DFT results

HSE06 + spin-orbit coupling gives BiCuSCl2 (Cmcm) an intrinsic S at 600 K of -456 uV/K and an intrinsic S at 900 K of -300 uV/K.
r²SCAN predicts that orthorhombic Cu2MgSe4Si (Pmn2_1) (temperature: 300 K) has a third- to second-order force ratio F_3/F_2 in percent at classical thermal displacements of 22, a percentage contribution of four-phonon processes to the scattering of heat-carrying phonons of 14 and a wave-like tunneling share of κ_L in percent of 4.
r²SCAN predicts that a (100) slab of body-centered cubic zirconium (terminated by Zr over Zr) has a surface energy γ of 1.50 J/m^2. As measured, Zr (α (hcp), P63/mmc) has a mean surface energy of 1.9 J/m².
r²SCAN predicts that a (100) slab of cubic tin tungstate (P2_13) (terminated by O over O, from the bulk band edges) has an E_vac − E_VBM of 7.44 eV.
r²SCAN predicts that tetragonal AlMn3V2 (P4/mmm) has a shear modulus μ of 79.0 GPa, a modulus of elasticity in tension of 181 GPa, a lateral contraction ratio ν of 0.15, a crystal density of 5.89 g/cm3, a modulus of hydrostatic compression of 85.9 GPa and a universal anisotropy factor A_U of 0.38.
r²SCAN gives orthorhombic Al2Ba3N4 (Pnna) (temperature: 600 K) a heat-carrier mean free path (median) of 2.7 nm, a thermal-conductivity-weighted median phonon group velocity of 2.3 km s⁻¹ and a τ_median of heat-conducting phonons of 0.68 ps.
r²SCAN predicts that cubic CoSnV6 (Pm-3) has a V-site V_zz of 3.10 ×10²¹ V/m², an EFG asymmetry parameter η at the V site of 0.92, an absolute value of eQV_zz/h at the vanadium nucleus of 3.89 MHz, a max. NQR freq. (V) of 0.759 MHz, a Co-site V_zz of 1.23 ×10²¹ V/m² and an EFG asymmetry parameter η at the Co site of 0.31.
r²SCAN predicts that trigonal AlCMnV (P-3m1) has a logarithmic volume derivative of the magnetic moment of 0.76.
AMSET without the carriers' screening of phonons (r2SCAN's bands fitted to HSE06's, with spin-orbit coupling) predicts that MgTe8 (C2) (temperature: 600, bands: hse06, carriers: holes, doping: 19) has a Seebeck coefficient calculated with AMSET at 600 K and a hole concentration of 10¹⁹ cm⁻³ of 413 uV/K.
optB86b-vdW predicts that orthorhombic Ba16CuGa4N16Zn3 (Pmmm) has a crystal density of 5.57 g/cm3, an energy relative to competing phases of 40 meV per atom and a total density of states (TDOS) at E_F of 0.31 per eV per atom.
r2SCAN+rVV10 predicts that P63/mmc WS2(0001) on Amm2 BaTiO3(100) has an ideal work of separation of 0.519 J/m^2, a d_min (film–substrate) of 2.83 Å and an interfacial dipole energy of -0.318 eV.
HSE06 predicts that monoclinic CdPt2Si2 (C2/m) has a softest optical mode frequency at q = 0 (negative if unstable) of 63.48 cm-1.